Calculated properties

| Crystal | Space group | Theory | Theoretical bandgap [eV] |
|---|---|---|---|
| NbMnGaC | P-3m1 | DFT (r2SCAN) | 0.0 |